TaPtAl [F-43m] by r2SCAN → distance to the next valence band 0.00 eV
Ni4CoTa [P6/mmm, hexagonal] by r2SCAN → nearest neighbours (Ni–Ni) 2.31 Å, nearest neighbours (Ta–Co) 2.48 Å
Al4NiYGe2 [R-3m, rhombohedral] by r2SCAN → highest mode slope 4.5 cm-1/GPa, highest mode Gruneisen parameter 1.24, least Gruneisen parameter of modes from 50 cm-1 1.07, bulk modulus 95 GPa
AuCu4Sr2Ge3 [P-4m2, tetragonal] by r2SCAN → absorption of a small sphere in water (400 to 700 nm) 28 μm²/μm³, absorption of a small sphere in water (700 to 1350 nm) 5.3 μm²/μm³